Compound & Symmetry & Functional & Result \\
\hline
AuGaO2 & P63/mmc & r²SCAN & mean atoms-in-molecules (AIM) basin volume for Au 18.9 Å3; mean atoms-in-molecules (AIM) basin volume for Ga 7.1 Å3; mean atoms-in-molecules (AIM) basin volume for O 11.1 Å3 \\
KHgPdF6 & C2 & r²SCAN & mean atoms-in-molecules (AIM) basin volume for K 20.8 Å3; mean atoms-in-molecules (AIM) basin volume for Hg 19.8 Å3; mean atoms-in-molecules (AIM) basin volume for Pd 12.5 Å3; mean atoms-in-molecules (AIM) basin volume for F 16.5 Å3 \\
RbZn₄(BO₃)₃ & P2/c & r²SCAN & mean atoms-in-molecules (AIM) basin volume for Rb 26.5 Å3; mean atoms-in-molecules (AIM) basin volume for Zn 10.7 Å3; mean atoms-in-molecules (AIM) basin volume for B 1.6 Å3; mean atoms-in-molecules (AIM) basin volume for O 15.9 Å3 \\
ZrNi₃Zn₂ & P3̄m1 & r²SCAN & mean atoms-in-molecules (AIM) basin volume for Zr 12.7 Å3; mean atoms-in-molecules (AIM) basin volume for Ni 13.8 Å3; mean atoms-in-molecules (AIM) basin volume for Zn 12.4 Å3 \\
KAgAmTe₃ & Cmcm & r2SCAN+rVV10 & mean atoms-in-molecules (AIM) basin volume for K 22.0 Å3; mean atoms-in-molecules (AIM) basin volume for Ag 22.7 Å3; mean atoms-in-molecules (AIM) basin volume for Am 21.9 Å3; mean atoms-in-molecules (AIM) basin volume for Te 42.9 Å3 \\
IrPtZnGa & Pmmm & r²SCAN & mean atoms-in-molecules (AIM) basin volume for Ir 18.1 Å3; mean atoms-in-molecules (AIM) basin volume for Pt 18.0 Å3; mean atoms-in-molecules (AIM) basin volume for Zn 9.7 Å3; mean atoms-in-molecules (AIM) basin volume for Ga 10.3 Å3 \\
BaLaPd₂In₄ & Amm2 & r²SCAN & mean atoms-in-molecules (AIM) basin volume for Ba 26.2 Å3; mean atoms-in-molecules (AIM) basin volume for La 24.9 Å3; mean atoms-in-molecules (AIM) basin volume for Pd 23.8 Å3; mean atoms-in-molecules (AIM) basin volume for In 25.9 Å3 \\
WAlGe & Fdd2 & r²SCAN & mean atoms-in-molecules (AIM) basin volume for W 20.9 Å3; mean atoms-in-molecules (AIM) basin volume for Al 6.4 Å3; mean atoms-in-molecules (AIM) basin volume for Ge 17.4 Å3 \\
Gd₂Pd₆Si & R3̄m & r²SCAN & mean atoms-in-molecules (AIM) basin volume for Gd 16.5 Å3; mean atoms-in-molecules (AIM) basin volume for Pd 19.2 Å3; mean atoms-in-molecules (AIM) basin volume for Si 10.9 Å3 \\
Y3ZnN & Cmcm & r²SCAN & mean atoms-in-molecules (AIM) basin volume for Y 18.5 Å3; mean atoms-in-molecules (AIM) basin volume for Zn 34.7 Å3; mean atoms-in-molecules (AIM) basin volume for N 16.9 Å3 \\
BaFe₂Nb₄O₁₄ & P1̄ & r2SCAN+U & mean atoms-in-molecules (AIM) basin volume for Ba 27.0 Å3; mean atoms-in-molecules (AIM) basin volume for Fe 7.6 Å3; mean atoms-in-molecules (AIM) basin volume for Nb 11.3 Å3; mean atoms-in-molecules (AIM) basin volume for O 17.0 Å3 \\
Sr₂NiRhO₆ & P2₁/c & r2SCAN+U & mean atoms-in-molecules (AIM) basin volume for Sr 15.4 Å3; mean atoms-in-molecules (AIM) basin volume for Ni 8.1 Å3; mean atoms-in-molecules (AIM) basin volume for Rh 9.4 Å3; mean atoms-in-molecules (AIM) basin volume for O 12.0 Å3 \\